crystal  space group  functional  remark  result
Mg2Ni3Si Laves phase  -  DFT (PBEsol)  -  volume of the unit cell (hexagonal axes) 231.7 Å³; number of formula units Z 3; volume per atom 12.87 Å³
delta-TiH2  Fm-3m  DFT (PBE)  -  unit cell volume 86.29 Å³; number of formula units Z 4
YH2Cl  R-3m  r2SCAN+rVV10  -  unit cell volume (hexagonal axes) 344.6 Å³; number of atoms in the cell 24; volume per atom 14.36 Å³
Cu2Al2SeSTe2  C2, no. 5  r2SCAN+D3(BJ)-ATM  -  volume of the conventional unit cell 371.2 Å³; number of formula units Z 2; volume per atom 23.20 Å³
Sn3SSe2  Immm, no. 71  DFT (PBEsol)  -  unit cell volume 305.5 Å³; number of formula units Z 2
Nb7SeS2  C2/m, no. 12  DFT (r2SCAN)  -  volume of the unit cell (40 atoms) 732.8 Å³; volume per atom 18.32 Å³
SnSTe  F-43m, no. 216  TM  -  unit cell volume 1340 Å³; number of atoms in the cell 48
LiIBr2  P63/mmc  PET-MAD-S 1.6+D3(BJ) (machine-learned potential)  -  unit-cell volume (8 atoms) 238.9 Å³
Sn2GeC  P-4m2  SevenNet-0 (machine-learned potential)  doubtful: it relaxed to a cell whose proportions differ from the given one's by over 8%  volume of the unit cell (Z = 1) 88.15 Å³
MgAl2S4 (magnesium aluminum sulfide)  P-42m, no. 111  DFT (LDA)  -  volume of the unit cell (7 atoms) 145.6 Å³
TmTa5B12 (thulium tantalum boride)  P6/mmm, no. 191  DFT (r2SCAN)  -  volume of the conventional unit cell 169.0 Å³; number of atoms in the cell 18
intermetallic Co7Al  Fm-3m, no. 225  PET-OMat-S (machine-learned potential)  -  cell volume (Z = 4) 354.1 Å³
ScNbO4 (scandium niobium oxide)  Cmmm, no. 65  DFT (r2SCAN)  -  conventional cell volume (Z = 2) 143.0 Å³
ordered Mg0.5Hg0.25Zn0.25Te  R3m, no. 160  r2SCAN+D3(BJ)  -  conventional cell volume (hexagonal axes, 24 atoms) 775.1 Å³; volume per atom 32.30 Å³
SrScAgSSe2  Cmcm  DFT (r2SCAN)  -  volume of the unit cell (Z = 4) 554.9 Å³
PtNi2Ga3  P4/mmm  r2SCAN+rVV10  -  cell volume V 76.49 Å³; number of atoms in the cell 6
intermetallic ScZrRuIn  P4mm, no. 99  BEEF-vdW  -  unit cell volume 79.65 Å³; number of atoms in the cell 4
intermetallic BaPt3  R-3m, no. 166  r2SCAN+SOC  -  volume of the unit cell (hexagonal axes, Z = 3) 295.5 Å³
Mn6BeB2H  Fmmm, no. 69  DFT (r2SCAN)  -  unit cell volume 705.6 Å³; number of atoms in the cell 80; volume per atom 8.820 Å³
intermetallic Ti2PdCu  P4/mmm, no. 123  MACE-MPA-0 (machine-learned potential)  doubtful: it relaxed to a cell whose proportions differ from the given one's by over 8%  conventional cell volume (4 atoms) 60.71 Å³; volume per atom 15.18 Å³
HoFe6Ge6  Cmcm  DFT (r2SCAN)  -  unit cell volume 737.9 Å³; number of formula units Z 4
Y3Rh9Sn3Ge2 (yttrium rhodium tin germanide)  P-62m, no. 189  DFT (r2SCAN)  -  cell volume V 292.4 Å³; number of formula units Z 1
LaNd3O6 (lanthanum neodymium oxide)  R-3, no. 148  hybrid DFT (HSE06)  -  unit cell volume (hexagonal axes, 60 atoms) 1049 Å³
Sc4BiSe3 (scandium bismuth selenide)  Fmmm, no. 69  DFT (r2SCAN)  -  volume of the unit cell 712.9 Å³; number of formula units Z 4